formula  space group  functional  CIELAB lightness  CIELAB red-green coordinate a*  colour coordinate b*  C*$_{ab}$
Ba$_{4}$NTe$_{2}$  I4/mmm, tetragonal  r2SCAN+rVV10  45  -4  -8  9
PtY$_{6}$Te$_{3}$S$_{2}$  C2/m, monoclinic  r2SCAN+rVV10  60  1  5  6